Simulation summary

Cs2YPuS4 (space group P2/m) / r2SCAN+rVV10 / conventional cell volume (Z = 1): 235.4 Å³
MgP4 (space group P21/c, no. 14) / DFT-r2SCAN / conventional cell volume (Z = 2): 197.4 Å³ / volume per atom: 19.74 Å³
Pb7SnTe8 (space group P-1, no. 2) / r2SCAN+rVV10 / conventional cell volume (16 atoms): 541.9 Å³ / volume per atom: 33.87 Å³
Ce2Fe17N3 (space group R-3m, no. 166) / DFT-r2SCAN / conventional cell volume (hexagonal axes, Z = 3): 838.2 Å³ / volume per atom: 12.70 Å³
Al5GaSe6 (space group Cm) / HSE06+D3 / conventional cell volume (Z = 2): 604.8 Å³
K4HgP2 (space group R-3m, no. 166) / DFT-r2SCAN / conventional cell volume (hexagonal axes): 751.2 Å³ / number of atoms in the cell: 21 / volume per atom: 35.77 Å³
TiV4Cr (space group F-43m) / DFT-r2SCAN (remark: doubtful: a missing or small moment may come from starting with too little spin, or none) / conventional cell volume (24 atoms): 331.7 Å³
NbPtGe (space group Pnma) / DFT-r2SCAN / conventional cell volume: 192.3 Å³ / number of atoms in the cell: 12 / volume per atom: 16.02 Å³
Sr3Zn2Sn2 (space group Immm) / DFT-PBEsol / conventional cell volume (Z = 2): 420.0 Å³
Nb4Co5Ni3 (space group Pm, no. 6) / SevenNet-0 (machine-learned potential) / conventional cell volume (Z = 1): 154.2 Å³
ordered Ba2Sb0.5As0.5 (space group P4/mmm, no. 123) / HSE12 / conventional cell volume: 258.5 Å³ / number of atoms in the cell: 6
Mg2HgTe3 (space group Cc, no. 9) / DFT-r2SCAN / conventional cell volume (24 atoms): 823.9 Å³
ZrTiAu (space group Imma) / DFT-r2SCAN / conventional cell volume: 226.3 Å³ / number of formula units Z: 4
BAlN2 (space group P3m1) / MACE-MPA-0 (machine-learned potential) / conventional cell volume: 98.88 Å³ / number of atoms in the cell: 12
Sn3Se5 (space group C2/m, no. 12) / r2SCAN+rVV10 / conventional cell volume: 4282 Å³ / number of atoms in the cell: 160
PbZn(BO3)2 (space group P2/c, no. 13) / r2SCAN+rVV10 / conventional cell volume (Z = 2): 212.2 Å³